DFT results

DFT (r2SCAN) gives the (001) surface of YPO4 (P21/c) a surface formation energy of 0.75 J/m².
r²SCAN+rVV10 gives a (10-11)-oriented surface of NF$_{3}$ (P-3) a surface formation energy of 0.06 J/m².
DFT (r2SCAN) predicts that a (110)-oriented surface of Nb$_{2}$Ca$_{2}$O$_{7}$ (Cmc2$_{1}$) (outermost layer CaO, subsurface O) has a surface formation energy of 1.08 J/m².
PET-OMAD-S (machine-learned potential) predicts that a (110)-oriented surface of Sn$_{3}$Sb$_{2}$As (I4/mmm) (12.0 Å thick layer) has a surface formation energy of 0.24 J/m².
r²SCAN+U predicts that a (121)-oriented surface of MnSr$_{2}$TeO$_{6}$ (I4/m) (outermost layer half a plane of Te, subsurface SrO) has a surface formation energy of 1.11 J/m².
DFT (r2SCAN) gives the (213) surface of chalcopyrite ZnSnP2 (I-42d) (remark: may be polar) a surface formation energy of 0.98 J/m².
DFT (r2SCAN) gives the (101) surface of FePt5 (P4/mmm) (8.0 Å film) (remark: doubtful: it includes the strain energy of another functional's geometry) a surface formation energy of 1.94 J/m².
DFT-PBEsol predicts that a (100)-oriented surface of AgRuSrP (P4/nmm) (4.0 Å thick layer) has a surface formation energy of 1.25 J/m².
DFT-PBEsol predicts that a (10-10)-oriented surface of Cu$_{3}$Ca$_{2}$ (P-3m1) (10.6 Å thick layer) has a surface formation energy of 1.10 J/m².
DFT (r2SCAN) predicts that a (101)-oriented surface of NbNa$_{2}$RbO$_{4}$ (I-42m) has a surface formation energy of 0.47 J/m².
WC gives the (100) surface of Mg2HgZnS4 (I-42m) (5.7 Å film) (remark: doubtful: it includes the strain energy of another functional's geometry) a surface formation energy of 1.00 J/m².
DFT (r2SCAN) predicts that the (10-12) surface of Ti10Ge3As3 (P-62m) has a surface formation energy of 1.65 J/m².
DFT (r2SCAN) predicts that the (110) surface of TaH (Cccm) (ending in half a plane of Ta over TaH2) has a surface formation energy of 2.53 J/m².
r²SCAN+rVV10 gives the (210) surface of rock-salt SrTe (Fm-3m) (ending in half a plane of SrTe over SrTe) a surface formation energy of 0.65 J/m².
DFT (r2SCAN) gives a (100)-oriented surface of ZnScMg$_{2}$ (I4/mmm) (6.8 Å thick layer) a surface formation energy of 1.15 J/m².
vdW-DF2 predicts that a (010)-oriented surface of In$_{2}$GeTe$_{6}$ (C2/c) (13.4 Å thick layer) (remark: doubtful: it includes the strain energy of another functional's geometry) has a surface formation energy of 0.21 J/m².